Computed values

r2SCAN run on orthorhombic ScMgAuSn in Pmmm, no. 47 finished: Mg quadrupolar coupling magnitude = 4.12 MHz, max. NQR freq. (Mg) = 1.16 MHz, zz component of the Sn electric-field-gradient tensor in its principal axis system = 22.0 ×10²¹ V/m², Sn quadrupolar asymmetry parameter η_Q = 0.86
r2SCAN run on 12H-Na2Ba6Ru2V2O17 finished: mean Bader effective charge Q_B of Na = 0.88 e, mean Bader effective charge Q_B of Ba = 1.62 e, mean Bader effective charge Q_B of Ru = 2.01 e, mean Bader effective charge Q_B of V = 2.21 e, mean Bader effective charge Q_B of O = -1.17 e
r2SCAN+rVV10 with HSE06 band edges run on monoclinic palladium diselenide in P2_1/c, no. 14, I atom occupying a Se lattice site (I_Se), under the most favorable growth conditions for the defect finished: formation energy E_f of the defect with charge +1 for a Fermi level at the top of the valence band = 1.54 eV, formation energy E_f of the defect with charge 0 for a Fermi level at the top of the valence band = 2.01 eV, formation energy E_f of the defect with charge -1 for a Fermi level at the top of the valence band = 2.83 eV
HSE06 run on monoclinic Pb3CdSeTe3 in Cm, no. 8, at 6 GPa finished: computed minimum direct band gap = 1.190 eV